Measurements on SrSO4 (celestite, Pnma) find a refractive index of 1.62 (at 589 nm, birefringent) and a size of the birefringence of 0.009 (single crystal, at 589 nm). r2SCAN shifted to the HSE06 gap predicts that strontium sulphate [P21/c, monoclinic] has a n_∞ of 1.63, an electronic contribution to the dielectric constant of 2.67, a n(589 nm) of 1.64, a Δn(λ → ∞) of 0.028, a refractive-index anisotropy at 589 nm of 0.030 and an Abbe no. of 84.
DFT-r2SCAN predicts that the Mo-Mn-Pt compound MoMnPt6 [P4/mmm, tetragonal] has a N(E_F) of 0.54 per eV per atom.
r2SCAN+rVV10 predicts that AuSbS2 [R-3m, rhombohedral] has an average QTAIM atomic volume of Au of 32.5 Å3, an average QTAIM atomic volume of Sb of 20.2 Å3 and an average QTAIM atomic volume of S of 25.9 Å3.
r2SCAN+rVV10 gives Mo(110) on TeO2(101) (paratellurite structure) (remark: the interface didn't stay intact; this method failed its lab check) a W_sep of 3.42 J/m2, an adhesion work (no more than twice the surface energy of the metal) of 3.42 J/m2 and a Young's contact angle of 89 °.
r2SCAN+rVV10 gives C9H12N2O5 [P21, monoclinic] a calculated direct gap E_g^dir of 4.09 eV.
r2SCAN+U predicts that barium cobalt rhodium oxide (Ba2CoRhO6) [I4/mmm, tetragonal] has a real part of the dielectric function at 633 nm of 2.1 and an ε_2 at 633 nm of 8.8.
DFT-r2SCAN predicts that LaCuGeF [P4/nmm, tetragonal] has a wavelength of the dip in R(λ) of 400 nm and a reflectance at the dip minimum of 36 %.
r2SCAN+rVV10 gives La2GeI2 [P-3m1] a G-modulus of 13.2 GPa, a Young's modulus of 33.5 GPa, a ν of 0.27, a density of 5.33 g/cm3, a bulk modulus of 22.8 GPa and a universal anisotropic index of 1.2.
DFT-r2SCAN predicts that the Cr-Ni-Pt compound CrNi4Pt7 [P-1, triclinic] has a magnetic moment of 0.17 μB/atom.
DFT-r2SCAN predicts that Y2Ti2O5Se2 [I4/mmm, tetragonal] has an average QTAIM atomic volume of Y of 13.1 Å3, an average QTAIM atomic volume of Ti of 7.4 Å3, an average QTAIM atomic volume of O of 14.7 Å3 and an average QTAIM atomic volume of Se of 28.4 Å3.
DFT-r2SCAN predicts that the La-Zn-In compound La6Zn2In [Immm, orthorhombic] has a formation enthalpy of -0.27 eV/atom.
DFT-r2SCAN gives orthorhombic terbium manganite (121) a surface energy σ of 1.31 J/m2.
r2SCAN+rVV10 gives chalcopyrite zinc tin antimonide (600 K) a lattice thermal conductivity along the a axis of 5.4 W/mK, a κ_L along b of 5.4 W/mK and a κ_L along c of 5.0 W/mK.
DFT-r2SCAN predicts that Zr2NiPdCu2In2 (101) [P-4m2, tetragonal] (outermost layer 2 In, subsurface NiPd and, on the other side, outermost layer 2 Cu, subsurface 2 Zr) has an average surface energy of 1.77 J/m2 and a mean direction-averaged surface stress (tensile positive) of 1.1 N/m.
DFT-HSE06 gives In6TeO12 [R-3, rhombohedral] a volume per atom of 12.3 Å^3/atom.
HSE06 + spin-orbit coupling predicts that holes in RhBO3 [R-3c] has a thermopower at 300 K for a doping level of 1e+18 cm⁻³ of 795 μV/K, a thermopower at 300 K for a doping level of 1e+19 cm⁻³ of 596 μV/K, a thermopower at 300 K for a doping level of 1e+20 cm⁻³ of 398 μV/K and a thermopower at 300 K for a doping level of 1e+21 cm⁻³ of 204 μV/K.